Co₂LaSiSn (#107) by PBEsol => formation enthalpy -0.56 eV/atom
ordered Cd₀.₁₂₅Zn₀.₈₇₅S₀.₇₅Se₀.₂₅ (#156) by LDA => harmonic average of the effective mass of holes over crystal directions 0.371 m0